DFT results

PET-OMat-S (machine-learned potential) gives cubic CsPbF3 (Pm-3m) a volume of the conventional unit cell (Z = 1) of 117.7 Å³. HSE06+D3 predicts that trigonal SrCaIn4Sb2As2 (No. 164) has a cell volume (10 atoms) of 287.3 Å³. SCAN predicts that K3RbMg4Bi4 (I4mm) has a volume of the unit cell of 820.6 Å³ and a number of atoms in the cell of 24. MACE-MPA-0 (machine-learned potential) gives Mg5Pt6Al (Immm) a cell volume of 374.0 Å³ and a number of atoms in the cell of 24. SevenNet-0 (machine-learned potential) gives InFeO$_{3}$ (R32) a unit cell volume (hexagonal axes, Z = 6) of 358.6 Å³. HSE06 predicts that RbCu$_{2}$P (R$\bar{3}$m) has a cell volume (hexagonal axes) of 659.5 Å³ and a number of formula units Z of 6. r2SCAN gives HfCu$_{4}$Au (F$\bar{4}$3m) a volume of the unit cell of 326.9 Å³ and a number of atoms in the cell of 24. r2SCAN+rVV10 gives beta-NaFeO2-type MgSnN$_{2}$ a conventional cell volume (Z = 4) of 221.3 Å³. PET-MAD-S 1.6 (machine-learned potential) gives Al$_{2}$PSb (R3m) a unit cell volume (hexagonal axes) of 297.5 Å³, a number of formula units Z of 3 and a volume per atom of 24.79 Å³. HSEsol gives AgAu$_{4}$I$_{4}$Br (I2$_{1}$2$_{1}$2$_{1}$) a volume of the unit cell of 1507 Å³ and a number of atoms in the cell of 40. SevenNet-0 (machine-learned potential) predicts that HfTiO4 (P-4m2) has a conventional cell volume (6 atoms) of 64.01 Å³. PBEsol predicts that Sn$_{3}$Zn$_{2}$S$_{5}$ (I4/mmm) has a conventional cell volume (Z = 2) of 422.9 Å³. CHGNet 0.3.0 (machine-learned potential) predicts that In (Im$\bar{3}$m) has a volume of the unit cell (2 atoms) of 56.28 Å³. r2SCAN+rVV10 predicts that TlHf2Te4 (C2/m) has a volume of the conventional unit cell of 468.6 Å³ and a number of formula units Z of 2. WC predicts that wurtzite CdO (P63mc) has a unit cell volume of 65.17 Å³, a number of formula units Z of 2 and a volume per atom of 16.29 Å³. PET-OMat-S (machine-learned potential) predicts that Sn$_{2}$S$_{2}$SeTe (P2$_{1}$/m) (remark: doubtful: it relaxed to a cell whose proportions differ from the given one's by over 8%) has a volume of the conventional unit cell of 376.1 Å³, a number of formula units Z of 2 and a volume per atom of 31.34 Å³. r2SCAN gives TiAl$_{3}$ (I4/mmm) a volume of the unit cell (Z = 8) of 498.9 Å³. r2SCAN gives TlGaTe$_{2}$ (I4/mcm) a conventional cell volume of 508.2 Å³ and a number of formula units Z of 4. PBEsol gives Cu$_{2}$MnGeS$_{2}$Te$_{2}$ (C2) a unit-cell volume of 355.5 Å³ and a number of formula units Z of 2. r2SCAN gives Cs$_{3}$NaMo$_{2}$O$_{8}$ (P$\bar{3}$m1) a unit-cell volume (14 atoms) of 286.4 Å³. PBE predicts that 2H-LiNbS2 (P63/mmc) has a cell volume (Z = 2) of 127.4 Å³. r2SCAN+rVV10 gives Cs$_{2}$RbBi$_{2}$ (C2/c) a cell volume of 981.6 Å³ and a number of formula units Z of 4. r2SCAN predicts that LaB6 (Pm-3m) has a unit cell volume (Z = 1) of 71.61 Å³. PBEsol predicts that Zr$_{3}$O (P6$_{3}$22) has a cell volume V (Z = 2) of 139.3 Å³.